DFT results

Formula; Symmetry; Theory; Electronic specific heat coefficient γ calculated with r2SCAN [mJ/(mol K²)]
ThNbSi3; #194; r²SCAN with the coupling to phonons; 4.58
Hf3Al4C6; #166; r²SCAN with the coupling to phonons; 5.59
Nb6C5H; #12; r²SCAN with the coupling to phonons; 17.02